DFT results

* rhombohedral Ti3MoCo4 (R-3m, no. 166): DFT-r2SCAN unit cell volume (hexagonal axes, Z = 3) 321.5 Å³
* orthorhombic Cs2YbBrCl3 (Cmmm, no. 65): MACE-MPA-0 (machine-learned potential) unit cell volume (28 atoms) 1065 Å³
* Sc2InN3 (Immm): DFT-r2SCAN unit cell volume (12 atoms) 142.6 Å³, volume per atom 11.88 Å³
* Co2Ni3Pd3 (P2/m): EAM (force field) unit cell volume (8 atoms) 101.4 Å³, volume per atom 12.67 Å³
* tetragonal Rb2GeBr2I2 (I4/mmm, no. 139): DFT-r2SCAN unit cell volume (14 atoms) 554.2 Å³
* ZrSiO4 (P63mc): MACE-MPA-0 (machine-learned potential) unit cell volume 290.0 Å³, number of atoms in the cell 12
* tetragonal PrRh2B2C (I4/mmm, no. 139): r²SCAN+rVV10 unit cell volume (12 atoms) 152.3 Å³
* Fr2ScAgCl6 (Fm-3m): DFT-PBEsol unit cell volume (40 atoms) 1115 Å³, volume per atom 27.87 Å³
* orthorhombic Y3Pt (Pnma, no. 62): DFT-r2SCAN unit cell volume (Z = 4) 448.5 Å³
* rhombohedral MgI2 (R-3m, no. 166): revPBE+D3 unit cell volume (hexagonal axes, Z = 3) 313.2 Å³
* cubic Tm3YO6 (Ia-3, no. 206): DFT-HSE06 unit cell volume 1137 Å³, number of formula units Z 8, volume per atom 14.21 Å³
* trigonal Hf2Zr2As (P-3m1, no. 164): DFT (LDA) unit cell volume 104.3 Å³, number of formula units Z 1
* ZnN2H4Te (P1): r²SCAN+rVV10 unit cell volume (Z = 2) 204.3 Å³
* monoclinic TiTa2VS8 (P2/m, no. 10): HSE06+D3(BJ) unit cell volume (Z = 1) 215.5 Å³
* trigonal ordered Cd0.5Mg0.5Se (P3m1, no. 156): DFT-PBEsol unit cell volume 108.6 Å³, number of atoms in the cell 4
* cubic BaZrO3: AM05 unit cell volume 73.61 Å³, number of formula units Z 1
* B1 ScN: DFT-PBE unit cell volume 91.49 Å³, number of atoms in the cell 8, volume per atom 11.44 Å³
* Ta3SbO10 (P4mm): MACE-MPA-0 (machine-learned potential) unit cell volume (14 atoms) 265.6 Å³
* Rb2GeF4 (Cmcm): DFT-r2SCAN unit cell volume 597.5 Å³, number of formula units Z 4, volume per atom 21.34 Å³
* rhombohedral In5Al2AsSb6 (R3m, no. 160): PET-OMAD-S (machine-learned potential) unit cell volume (hexagonal axes, 42 atoms) 1345 Å³
* trigonal TcRu3O (P-3m1, no. 164): DFT-r2SCAN unit cell volume 129.6 Å³, number of atoms in the cell 10
* rippite (KNbSi2O7): DFT-r2SCAN unit cell volume 626.1 Å³, number of atoms in the cell 44, volume per atom 14.23 Å³
* orthorhombic CaSc2PdPt (Cmcm, no. 63): PET-MAD-S 1.6 (machine-learned potential) unit cell volume (Z = 4) 452.1 Å³, volume per atom 22.61 Å³
* CaLaGa3OS6 (P21): DFT-HSE06 unit cell volume 528.5 Å³, number of formula units Z 2
* hexagonal TaAs (P6_3/mmc, no. 194): DFT-r2SCAN unit cell volume 69.45 Å³, number of atoms in the cell 4
* MgGa2Ge2 (P-3m1): r²SCAN+rVV10 unit cell volume (Z = 1) 98.90 Å³
* cubic PdAsS (P2_13, no. 198): DFT-r2SCAN unit cell volume (12 atoms) 215.2 Å³
* monoclinic (H3O)CoBr3 (P2_1, no. 4): DFT-r2SCAN unit cell volume (16 atoms) 331.0 Å³
* cubic perovskite MgZrO3: DFT-PBE unit cell volume (Z = 1) 69.22 Å³, volume per atom 13.84 Å³
* orthorhombic InGaAlSb3 (Imm2, no. 44): PET-OMat-S (machine-learned potential) unit cell volume 386.1 Å³, number of formula units Z 2
* Hg3In3As2PSe3 (Cm): HSEsol unit cell volume (24 atoms) 658.1 Å³
* Ca3AlN (Pm-3m): DFT-r2SCAN unit cell volume 117.2 Å³, number of atoms in the cell 5, volume per atom 23.44 Å³